When Au₃Pd₂Ti [P2₁/m] is calculated with r²SCAN, the R(450 nm) is 61 %, the R(550 nm) is 64 %, the R(633 nm) is 61 % and the R(650 nm) is 60 %.
We ran r²SCAN on Ga₂Mg₃ [Immm] and found that its R(450 nm) is 79 %, its R(550 nm) is 77 %, its R(633 nm) is 69 % and its R(650 nm) is 67 %.
We ran r²SCAN on Sc4NiAl12 [Im-3m] and found that its R(450 nm) is 56 %, its R(550 nm) is 60 %, its R(633 nm) is 60 % and its R(650 nm) is 60 %.
We ran r²SCAN on AlGaCa [Pnma] and found that its R(450 nm) is 62 %, its R(550 nm) is 58 %, its R(633 nm) is 54 % and its R(650 nm) is 53 %.
We ran r²SCAN on Ti3AuC [Cmcm] and found that its R(450 nm) is 44 %, its R(550 nm) is 50 %, its R(633 nm) is 54 % and its R(650 nm) is 55 %.
When Al₂Pt₃Sr [P6/mmm] is calculated with r²SCAN, the R(450 nm) is 65 %, the R(550 nm) is 66 %, the R(633 nm) is 68 % and the R(650 nm) is 68 %.
We ran r²SCAN on Mg2Rh2AgZn5 [P4/mbm] and found that its R(450 nm) is 47 %, its R(550 nm) is 57 %, its R(633 nm) is 67 % and its R(650 nm) is 68 %.
When Zn₃RuZr₄ [P4/mmm] is calculated with r²SCAN, the R(450 nm) is 50 %, the R(550 nm) is 57 %, the R(633 nm) is 57 % and the R(650 nm) is 58 %.
When Al₂MgY₃ [P4/mmm] is calculated with r²SCAN, the R(450 nm) is 56 %, the R(550 nm) is 60 %, the R(633 nm) is 59 % and the R(650 nm) is 60 %.
When AlGa₂Zn₃ [P6₃/mmc] is calculated with r²SCAN, the R(450 nm) is 92 %, the R(550 nm) is 93 %, the R(633 nm) is 94 % and the R(650 nm) is 94 %.
We ran r²SCAN on AlRhRuSc [F4̄3m] and found that its R(450 nm) is 38 %, its R(550 nm) is 47 %, its R(633 nm) is 51 % and its R(650 nm) is 51 %.
When Cu₄RhHf [F4̄3m] is calculated with r²SCAN, the R(450 nm) is 60 %, the R(550 nm) is 54 %, the R(633 nm) is 52 % and the R(650 nm) is 51 %.
When GaIn₄Mg₄ [I4/mmm] is calculated with r²SCAN, the R(450 nm) is 88 %, the R(550 nm) is 88 %, the R(633 nm) is 86 % and the R(650 nm) is 85 %.
When MnNi4 [I4/m] is calculated with r²SCAN, the R(450 nm) is 60 %, the R(550 nm) is 63 %, the R(633 nm) is 66 % and the R(650 nm) is 66 %.
We ran r2SCAN+rVV10 on Sr2PtAs2 [C2/m] and found that its R(450 nm) is 38 %, its R(550 nm) is 34 %, its R(633 nm) is 35 % and its R(650 nm) is 34 %.
When MoPbRbO₅ [C2/c] is calculated with r²SCAN, the R(450 nm) is 13 %, the R(550 nm) is 9 %, the R(633 nm) is 35 % and the R(650 nm) is 37 %.
When AuCu₂La₂ [C2/m] is calculated with r²SCAN, the R(450 nm) is 42 %, the R(550 nm) is 55 %, the R(633 nm) is 65 % and the R(650 nm) is 66 %.
When NiCuCa₂N₂ [Pmmm] is calculated with r²SCAN, the R(450 nm) is 29 %, the R(550 nm) is 27 %, the R(633 nm) is 30 % and the R(650 nm) is 32 %.
When Zn₅Au₂Ag₅ [C2/m] is calculated with r²SCAN, the R(450 nm) is 60 %, the R(550 nm) is 74 %, the R(633 nm) is 84 % and the R(650 nm) is 85 %.
When Al₆Ga₁₂Cu [R3̄] is calculated with r²SCAN, the R(450 nm) is 80 %, the R(550 nm) is 80 %, the R(633 nm) is 81 % and the R(650 nm) is 82 %.
We ran r²SCAN on ScZn2Al2 [I4/mmm] and found that its R(450 nm) is 56 %, its R(550 nm) is 58 %, its R(633 nm) is 57 % and its R(650 nm) is 57 %.
When ZnAu₂Sr₂ [C2/m] is calculated with r²SCAN, the R(450 nm) is 54 %, the R(550 nm) is 56 %, the R(633 nm) is 63 % and the R(650 nm) is 63 %.
We ran r²SCAN on Tc₂TaHf [Fm3̄m] and found that its R(450 nm) is 59 %, its R(550 nm) is 52 %, its R(633 nm) is 46 % and its R(650 nm) is 43 %.
When MgCu8In3 [R3m] is calculated with r²SCAN, the R(450 nm) is 68 %, the R(550 nm) is 72 %, the R(633 nm) is 72 % and the R(650 nm) is 71 %.